DFT results

Compound & Space group & Case & Method & Result \\
\hline
Mn3 O4 & Pbcm & at 600 K & r2SCAN+U & frequency below which heat is carried (50%) 82 cm-1; frequency below which heat is carried (90%) 443 cm-1 \\
Cs2CrP3O10 & P21/c & - & r2SCAN+U & electrons per atom (filled shells, Cs 5p) 6.0; band centre from the valence band top (filled shells, Cs 5p) -6.51 eV; electrons per atom (filled shells, Cr 3d) 4.0; band centre from the valence band top (filled shells, Cr 3d) -2.11 eV; electrons per atom (filled shells, P 3p) 1.1; band centre from the valence band top (filled shells, P 3p) -5.97 eV \\
U5Mo10B24 & Pmmn & - & r2SCAN meta-GGA & mean Bader basin volume (U) 17.1 Å³; mean Bader basin volume (Mo) 12.7 Å³; mean Bader basin volume (B) 8.2 Å³ \\
La3 Mg1 Zn2 & P4/mmm & - & r2SCAN meta-GGA & states at the Fermi level 0.95 per eV per atom \\
La5Co5Ga & Cmcm & - & r2SCAN meta-GGA & field gradient Vzz (Ga) 9.43 ×10²¹ V/m²; field gradient's asymmetry (Ga) 0.98; quadrupole coupling size (Ga) 39.0 MHz; highest NQR line (Ga) 22.4 MHz \\
Ba1 Nb2 O6 & Pmma & - & r2SCAN shifted to the HSE06 gap & refractive index at long wavelengths 2.20; electronic permittivity 4.84; refractive index at 589 nm 2.28; birefringence at long wavelengths 0.205; birefringence at 589 nm 0.252; Abbe number 20 \\
Ca2CuRuO6 & P21/c & - & r2SCAN shifted to the HSE06 gap & refractive index at long wavelengths 3.33; electronic permittivity 11.1; refractive index at 589 nm 2.70; birefringence at long wavelengths 0.169; birefringence at 589 nm 0.364; onset of direct absorption at 1 per μm 1.34 eV \\
Nb1 Ti4 Zn1 & C2/m & - & r2SCAN meta-GGA & field gradient Vzz (Nb) 2.96 ×10²¹ V/m²; field gradient's asymmetry (Nb) 0.12; quadrupole coupling size (Nb) 22.9 MHz; highest NQR line (Nb) 3.81 MHz; field gradient Vzz (Zn) 1.31 ×10²¹ V/m²; field gradient's asymmetry (Zn) 0.96 \\